Simulation summary

Formula & Space group & System & Theory & Remark & ω$_{max}$(Γ) [1/cm] \\
\hline
Sc$_{3}$YAl$_{2}$N$_{6}$ & P-3m1, #164 & - & PET-OMAD-S (machine-learned potential) & without LO-TO splitting & 677 \\
YSc$_{4}$Hf & Amm2, #38 & - & DFT (PBEsol) & without LO-TO splitting & 216 \\
sulphur trioxide & P2$_{1}$/c, #14 & +3% [001]/[010] shear strain & SevenNet-l3i5+D3(BJ) (machine-learned potential) & without LO-TO splitting & 1431 \\
niobium diphosphide & C2/m, #12 & uniaxially strained by +2.4% along [010] & r2SCAN meta-GGA & without LO-TO splitting & 444 \\
Au$_{2}$Ag$_{3}$ & Fdd2, #43 & - & EAM (force field) & without LO-TO splitting & 174 \\
CaPtAs$_{2}$O$_{8}$ & C2/m, #12 & +1% equibiaxial strain in (001) & DFT (PBEsol) & without LO-TO splitting & 914 \\
wolframite-type magnesium molybdate & - & - & r2SCAN meta-GGA & without LO-TO splitting & 903 \\
I4 K2 Rb1 Tl1 & P2/m, monoclinic & - & SevenNet-l3i5 (machine-learned potential) & without LO-TO splitting & 102 \\
MgLa$_{2}$Y & P4mm, #99 & +1.6% equibiaxial strain in (001) & r2SCAN meta-GGA & without LO-TO splitting & 209 \\
LaMn$_{2}$O$_{6}$ & P-31m, #162 & - & r2SCAN meta-GGA & without LO-TO splitting & 699 \\
MgBeZn4Se6 & P3m1 & - & SevenNet-0 (machine-learned potential) & without LO-TO splitting & 494 \\
Cd$_{2}$HgS$_{2}$Te & P3m1, #156 & - & PET-OMat-S (machine-learned potential) & without LO-TO splitting & 272 \\
CaZn$_{3}$S$_{2}$Se$_{2}$ & Amm2, #38 & - & PET-OMat-S (machine-learned potential) & without LO-TO splitting & 313 \\
GaMo$_{4}$Te$_{4}$Se$_{4}$ & F-43m, #216 & - & r2SCAN meta-GGA & without LO-TO splitting & 322 \\
PtAu$_{2}$ & C2/m, #12 & uniaxially strained by -1.2% along [100] & DFT (PBEsol) & without LO-TO splitting & 170 \\
Cd5STe4 & R3m & - & HSE06 hybrid DFT & without LO-TO splitting & 268 \\